Calculated properties

crystal, symmetry, functional, result
Fe3Ti, P4/mmm, PET-OMat-S (machine-learned potential), unit-cell volume (4 atoms) 48.61 Å³
AuCuIn2Te4, C2, DFT (PBEsol), unit cell volume 497.1 Å³; number of formula units Z 2
Au6CaLa2, P6/mmm, HSE06 hybrid DFT, volume of the conventional unit cell (Z = 1) 217.3 Å³
MoSeTe, R3m, PBE+D3(BJ), "volume of the conventional unit cell (hexagonal axes, Z = 3) 196.9 Å³"
Al13Cu12FO27Si, Pm, r²SCAN+U+rVV10, unit cell volume (54 atoms) 530.8 Å³; volume per atom 9.830 Å³
Mo2Si6W, C222, HSE06 hybrid DFT, cell volume V 237.8 Å³; number of atoms in the cell 18
C26H12F6P2S4, P-1, PET-MAD-S 1.6+D3(BJ) (machine-learned potential), cell volume V (Z = 2) 1191 Å³
Br2Cl4CsPtRb, I-4m2, r2SCAN meta-GGA, unit cell volume (Z = 2) 554.1 Å³
LiNbO3-type MgO3Ti, -, SCAN, volume of the unit cell (hexagonal axes) 303.7 Å³; number of formula units Z 6; volume per atom 10.12 Å³
ScHfN2, P63/mmc, r2SCAN meta-GGA, unit cell volume (8 atoms) 91.60 Å³
CdO6Sn2Zn, R3, DFT (PBEsol), unit cell volume (hexagonal axes) 364.7 Å³; number of formula units Z 3; volume per atom 12.16 Å³
Ba3I8Tl2, C2, r²SCAN+rVV10, unit cell volume 1119 Å³; number of atoms in the cell 26
BaIn4, I4/mmm, r2SCAN meta-GGA, volume of the conventional unit cell (10 atoms) 303.2 Å³
TaTe2, Pa-3, rVV10, unit cell volume (Z = 4) 335.1 Å³; volume per atom 27.92 Å³
ordered Sn0.75Si0.25, R3m, DFT (PBE), "cell volume V (hexagonal axes, 12 atoms) 386.5 Å³; volume per atom 32.21 Å³"
Bi2O6PbSn, R3, HSEsol, "unit cell volume (hexagonal axes, 30 atoms) 459.7 Å³"
AsBa2, I4/mmm, PET-MAD-S 1.6 (machine-learned potential), unit-cell volume (Z = 4) 455.0 Å³; volume per atom 37.92 Å³
Ca2Ag2Ni7Au, Pm, r2SCAN meta-GGA, volume of the conventional unit cell 174.3 Å³; number of formula units Z 1
AgMnZn, Pnma, r2SCAN meta-GGA, volume of the conventional unit cell (12 atoms) 187.1 Å³
CuDyNiSi2, P4/nmm, r2SCAN meta-GGA, unit cell volume (Z = 2) 150.5 Å³
B20 CoSi, P2_13, r2SCAN meta-GGA, cell volume 84.21 Å³; number of atoms in the cell 8
B4TiW3, Pmm2, r2SCAN meta-GGA, volume of the conventional unit cell (Z = 1) 82.32 Å³; volume per atom 10.29 Å³
Au4BaO4Sr, I-4m2, r²SCAN+D3(BJ)-ATM, unit-cell volume 362.5 Å³; number of formula units Z 2; volume per atom 18.13 Å³
Mg6InGa6, Immm, r2SCAN meta-GGA, cell volume V (26 atoms) 518.4 Å³
CdKLiO2, P3m1, r2SCAN meta-GGA, unit-cell volume 72.49 Å³; number of atoms in the cell 5
Fr4CuBr3, Cmmm, DFT (PBEsol), conventional cell volume (Z = 2) 782.1 Å³
Ga3In2P3S3, Pmm2, MACE-MPA-0 (machine-learned potential), unit cell volume (Z = 1) 262.5 Å³; volume per atom 23.86 Å³
O11Ta2Y4, P-1, r2SCAN meta-GGA, conventional cell volume (Z = 2) 428.7 Å³
O12Os2Sr6Zn, C2/m, r2SCAN meta-GGA, unit cell volume (42 atoms) 587.2 Å³; volume per atom 13.98 Å³
Mg3Zn3SiO8, C2/m, DFT (PBEsol), unit cell volume (30 atoms) 294.6 Å³
P2SnZn, Fdd2, HSE06 hybrid DFT, cell volume (32 atoms) 728.4 Å³
alpha-CoI2, -, r²SCANh, conventional cell volume (Z = 1) 99.03 Å³